formula	symmetry	method	result
Al5P3Te3	#9	r²SCAN	cell volume V (Z = 4) 1104 Å³
GeTe2 (germanium ditelluride)	#92	r2SCAN-L	conventional cell volume (Z = 4) 417.2 Å³
K3Lu(O2)3	Cm	HSE	unit cell volume (20 atoms) 352.8 Å³
1T-titanium(IV) selenide	-	r2SCAN+rVV10	volume of the unit cell 66.15 Å³; number of atoms in the cell 3
Ga4Te3SSe2	#8	WC	cell volume 624.2 Å³; number of formula units Z 2
Zn12GaAl3Sb8Te10	#1	r2SCAN+rVV10	volume of the conventional unit cell 991.8 Å³; number of atoms in the cell 34
Ga4P2AsSb	#156	WC	unit cell volume (8 atoms) 185.3 Å³; volume per atom 23.17 Å³
Lu3AgSiS7	P63	r2SCANh	unit cell volume (Z = 2) 475.7 Å³
SrO2 (strontium dioxide)	#139	PET-OMAD-S (machine-learned potential)	conventional cell volume (6 atoms) 81.88 Å³
VB3	#166	r²SCAN	unit cell volume (hexagonal axes, 24 atoms) 186.0 Å³
Mg2VTaN4	#10	GGA-PBEsol	volume of the conventional unit cell (8 atoms) 78.15 Å³
Li2SnGeS4	#8	HSE	unit cell volume 345.2 Å³; number of formula units Z 2
AgTlTe2	#122	GGA-PBEsol	unit cell volume (Z = 4) 545.8 Å³
La2CuO4 (lanthanum copper oxide)	#69	PET-OMat-S (machine-learned potential)	unit cell volume (Z = 4) 407.9 Å³; volume per atom 14.57 Å³
Zr2TaCN2	I4/mmm	r²SCAN	volume of the conventional unit cell (12 atoms) 141.2 Å³
Hf3Pt	#223	MACE-MPA-0 (machine-learned potential)	unit-cell volume (8 atoms) 157.5 Å³
double perovskite Cs2AgInF6	#225	r²SCAN	unit cell volume (40 atoms) 742.4 Å³
Zr2Ru5AlSi2	#127	r²SCAN	unit cell volume (20 atoms) 299.4 Å³
TaRuRhCo	#47	GGA-PBE	volume of the unit cell 55.64 Å³; number of formula units Z 1; volume per atom 13.91 Å³
Sc4SbAs3	#221	r2SCAN+rVV10	unit cell volume 172.9 Å³; number of formula units Z 1
Sr3Sc3Sb4	#83	r²SCAN	unit-cell volume 622.6 Å³; number of formula units Z 2
Sr2Rh4Bi3	#64	r²SCAN	cell volume V 799.9 Å³; number of atoms in the cell 36
TlCu3S2	#12	BEEF-vdW	conventional cell volume (Z = 4) 459.6 Å³
Al6Sb5Bi	#115	r²SCAN	unit cell volume 358.8 Å³; number of atoms in the cell 12; volume per atom 29.90 Å³